Calculated properties

Q: What does r²SCAN give for Fr3CmSb2O6 (P-3m1)?
A: The in-plane electron effective mass m*<sub>ab</sub> is 1.4 m_e and the m<sub>e</sub>* along c is 5.2 m_e.

Task: estimate the r²SCAN result for AgScSn (F-43m, no. 216).
Answer: 450 nm reflectance 51 %, 550 nm reflectance 50 %, 633 nm reflectance 50 % and 650 nm reflectance 50 %

Q: What does r²SCAN give for C<sub>4</sub>Hf<sub>4</sub>Nb (I4/m, no. 87)?
A: The unscreened free-carrier plasma energy ħω_p is 3.82 eV, the minimum unscreened plasma energy over polarizations is 3.33 eV, the lowest plasmon energy is 21.30 eV, the total solar absorptance of an opaque surface is 50 %, the visible light transmittance of a 10 nm film is 33 % and the spectral width of the indefinite-permittivity range is 0.00 eV.

Task: estimate the PBEsol result for CoFe<sub>9</sub>Pt<sub>2</sub> (C2/m, no. 12).
Answer: DOS near E<sub>F</sub> (about ±0.4 eV) 0.849 states/eV per atom, degree of spin polarisation around E<sub>F</sub> -46.55 % and maximum atom-resolved spin moment 2.698 μ_B

Q: What does r²SCAN+U give for O<sub>24</sub>VZr<sub>11</sub> (P1, no. 1)?
A: The single-crystal elastic constant C24 is 11.9 GPa, the single-crystal elastic constant C25 is -11.9 GPa, the single-crystal elastic constant C26 is -12.2 GPa, the single-crystal elastic constant C34 is 24.6 GPa, the single-crystal elastic constant C35 is -0.6 GPa and the single-crystal elastic constant C36 is 16.1 GPa.

Q: What does r²SCAN+rVV10 give for BeCdTe<sub>2</sub> (Pmn2<sub>1</sub>, no. 31)?
A: The 4d-projected electron count per Cd site in the occupied bands is 10, the centroid of the occupied Cd 4d PDOS (E<sub>VBM</sub> = 0) is -8.64 eV, the 5s-projected electron count per Te site in the occupied bands is 1.6, the centroid of the occupied Te 5s PDOS (E<sub>VBM</sub> = 0) is -11.25 eV, the 5p-projected electron count per Te site in the occupied bands is 4.6 and the centroid of the occupied Te 5p PDOS (E<sub>VBM</sub> = 0) is -2.60 eV.

Task: estimate the r²SCAN with HSE06 band edges result for a V<sub>Ba</sub> center in BaO<sub>7</sub>P<sub>2</sub>Zn (P-1, no. 2) (at the defect's most favorable μ limit) (remark: further charges may be stable).
Answer: energy of formation for net charge +1 with the electron chemical potential at the VBM 3.95 eV, energy of formation for net charge 0 with the electron chemical potential at the VBM 4.29 eV, energy of formation for net charge -1 with the electron chemical potential at the VBM 4.79 eV and energy of formation for net charge -2 with the electron chemical potential at the VBM 6.80 eV

Task: estimate the r²SCAN+U+rVV10 shifted to the HSE06 gap result for Cl<sub>8</sub>Fe<sub>2</sub>KNa (C2/m, no. 12).
Answer: refractive index along the a axis at 589 nm 1.74, refractive index for 589 nm light polarised parallel to the b-axis 1.76 and refractive index along c* at a wavelength of 589 nm 1.80